With HSEsol, we obtain for GaAl31Ge16Te16 (P2) a cell volume of 1678 Å³ and a number of formula units Z of 1. Calculations on Ba3Zn2P4 (C2/m) with MACE-MPA-0 (machine-learned potential) yield a cell volume (18 atoms) of 472.2 Å³. With GFN1-xTB (tight binding), we obtain for AlB3As4 (Pmm2) (remark: doubtful: it relaxed to a cell whose proportions differ from the given one's by over 8%) a cell volume (8 atoms) of 141.5 Å³. With DFT-r2SCAN, we obtain for Co4Ir (Imma) a cell volume (20 atoms) of 233.4 Å³.